DFT-r2SCAN gives the BaMgGe(100) surface [P4/nmm] (BaMgGe-terminated, with BaMgGe beneath) a surface energy of 0.81 J/m2. SevenNet-0 (machine-learned potential) gives the (111) surface of VCr [Fd-3m] (16.6 Å film) a surface energy of 3.13 J/m2. DFT-r2SCAN predicts that the (10-12) surface of YThCu6Be4 [P6/mmm] has a surface energy of 1.71 J/m2. DFT-r2SCAN predicts that the (11-20) surface of HfZr2TiN4 [P-6m2] (7.7 Å film) has a surface energy of 2.56 J/m2. DFT-r2SCAN gives the (0001) surface of VGe2 [P6222] a surface energy of 1.42 J/m2. DFT-r2SCAN predicts that the (221) surface of Ta3Re2C [P4132] has a surface energy of 3.00 J/m2. DFT-r2SCAN predicts that the MgRuO₄(111̄) surface [P2/c] has a surface energy of 0.86 J/m2. DFT-r2SCAN gives the (0001) surface of Hf5MnSb3 [P63/mcm] a surface energy of 1.27 J/m2.